Calculated properties

RhGeS3 (P21/m, no. 11) was studied in r2SCAN+rVV10, where its E above hull equals 71 meV atom⁻¹, its energy of cohesion equals 4.28 eV/atom, its electronic density of states at the Fermi level N(EF) equals 0.33 per eV per atom, its band value of the electronic specific heat coefficient equals 3.90 mJ/(mol K²) and its mass density equals 4.92 g cm⁻³. Within r²SCAN, the Li-Y-Pt-Ga compound LiYPt2Ga2 (P-3m1, no. 164) is found to have an E above hull of 0.0 meV atom⁻¹, an energy of cohesion of 4.78 eV/atom, an electronic density of states at the Fermi level N(EF) of 0.41 per eV per atom, a band value of the electronic specific heat coefficient of 5.76 mJ/(mol K²), a mass density of 9.91 g cm⁻³ and an E_form (SOC) of -0.972 eV/atom. Within r²SCAN, the Ni-Pd compound Ni5Pd3 (P4/mmm, no. 123) is found to have an E above hull of 48 meV atom⁻¹, an energy of cohesion of 4.41 eV/atom, an electronic density of states at the Fermi level N(EF) of 1.10 per eV per atom, a band value of the electronic specific heat coefficient of 20.72 mJ/(mol K²) and a mass density of 10.36 g cm⁻³. the scandium magnesium carbide Sc3MgC (Pmmm, no. 47) was studied in r²SCAN, where its E above hull equals 29 meV atom⁻¹, its energy of cohesion equals 4.65 eV/atom, its electronic density of states at the Fermi level N(EF) equals 0.45 per eV per atom, its band value of the electronic specific heat coefficient equals 5.25 mJ/(mol K²) and its mass density equals 2.83 g cm⁻³. Within r2SCAN+U+rVV10, the rubidium calcium manganese bromide RbCaMn2Br8 (P-3, no. 147) is found to have an E above hull of 117 meV atom⁻¹, an electronic density of states at the Fermi level N(EF) of 0.80 per eV per atom, a band value of the electronic specific heat coefficient of 22.6 mJ/(mol K²) and a mass density of 3.74 g cm⁻³. Within r²SCAN, β-BaZn2As2 is found to have an E above hull of 28 meV atom⁻¹, an energy of cohesion of 2.96 eV/atom, an electronic density of states at the Fermi level N(EF) of 0.007 per eV per atom, a band value of the electronic specific heat coefficient of 0.080 mJ/(mol K²) and a mass density of 6.02 g cm⁻³. the V-Au-Sn compound V6AuSn (Amm2, no. 38) was studied in r²SCAN, where its E above hull equals 45 meV atom⁻¹, its energy of cohesion equals 4.43 eV/atom, its electronic density of states at the Fermi level N(EF) equals 0.63 per eV per atom, its band value of the electronic specific heat coefficient equals 11.92 mJ/(mol K²), its mass density equals 8.49 g cm⁻³ and its E_form (SOC) equals -0.103 eV/atom. the zirconium nickel arsenide Zr3Ni6As5 (Pmmn, no. 59) was studied in r²SCAN, where its E above hull equals 23 meV atom⁻¹, its energy of cohesion equals 4.99 eV/atom, its electronic density of states at the Fermi level N(EF) equals 0.49 per eV per atom, its band value of the electronic specific heat coefficient equals 16.1 mJ/(mol K²) and its mass density equals 8.17 g cm⁻³. Within r²SCAN, the La-Ir-Pd-Al compound LaIrPd2Al4 (R-3m, no. 166) is found to have an E above hull of 83 meV atom⁻¹, an energy of cohesion of 5.04 eV/atom, an electronic density of states at the Fermi level N(EF) of 0.38 per eV per atom, a band value of the electronic specific heat coefficient of 7.12 mJ/(mol K²), a mass density of 7.47 g cm⁻³ and an E_form (SOC) of -0.827 eV/atom. the scandium titanium tantalum carbide ScTiTa2C4 (P2/m, no. 10) was studied in r²SCAN, where its E above hull equals 14 meV atom⁻¹, its energy of cohesion equals 7.75 eV/atom, its electronic density of states at the Fermi level N(EF) equals 0.20 per eV per atom, its band value of the electronic specific heat coefficient equals 3.84 mJ/(mol K²), its mass density equals 9.37 g cm⁻³ and its E_form (SOC) equals -0.858 eV/atom. Within r²SCAN, the Zr-Cu-Bi compound Zr6CuBi2 (P-62m, no. 189) is found to have an E above hull of 0.0 meV atom⁻¹, an energy of cohesion of 5.10 eV/atom, an electronic density of states at the Fermi level N(EF) of 0.76 per eV per atom, a band value of the electronic specific heat coefficient of 16.02 mJ/(mol K²), a mass density of 8.46 g cm⁻³ and an E_form (SOC) of -0.349 eV/atom. Within r²SCAN, the Nb-V-Ru compound NbV6Ru5 (Cmmm, no. 65) is found to have an E above hull of 52 meV atom⁻¹, an energy of cohesion of 5.80 eV/atom, an electronic density of states at the Fermi level N(EF) of 0.95 per eV per atom, a band value of the electronic specific heat coefficient of 26.9 mJ/(mol K²) and a mass density of 9.16 g cm⁻³.